Calculated properties

At the G₀W₀@r2SCAN level, hafnium dibromide (HfBr2) (P6_3/mmc, no. 194) shows an onset energy of fast electron-initiated impact ionization (G0W0) of 3 eV, a theoretical G0W0 quasiparticle gap used in the ionisation rate calculation of 1.24 eV, a G0W0 onset of fast hole-initiated impact ionisation of 6.0 eV and a one-shot GW lifetime of electrons 15 eV above the bottom of the conduction band of 0.55 fs.
At the G₀W₀@r2SCAN level, Ba2PbTiO6 (Fm-3m, no. 225) shows an onset energy of fast electron-initiated impact ionization (G0W0) of 10.3 eV, a theoretical G0W0 quasiparticle gap used in the ionisation rate calculation of 3.19 eV, a G0W0 onset of fast hole-initiated impact ionisation of 7.1 eV and a one-shot GW lifetime of electrons 15 eV above the bottom of the conduction band of 1.33 fs.